{"compound": "Sr3In9Al2", "space_group": "Immm", "method": "DFT-r2SCAN", "volume of the conventional unit cell (Z = 2) [Å³]": 758.5, "volume per atom [Å³]": 27.09}
{"compound": "Ca5Mg4V6O24", "space_group": "I4_122", "method": "DFT-HSE06", "volume of the conventional unit cell (Z = 4) [Å³]": 1917, "volume per atom [Å³]": 12.29}
{"compound": "RaNpO3", "space_group": "Imma", "method": "DFT-r2SCAN", "volume of the conventional unit cell (Z = 4) [Å³]": 352.8}
{"compound": "Y6BiO12", "space_group": "R-3", "method": "DFT-r2SCAN", "volume of the conventional unit cell (hexagonal axes) [Å³]": 794.6, "number of formula units Z": 3}